First-principles data

| Compound | Symmetry | Method | net magnetic moment μ [μB per atom] |
|---|---|---|---|
| SbI2Cl7 | P-1 | optB86b-vdW | 0.00 |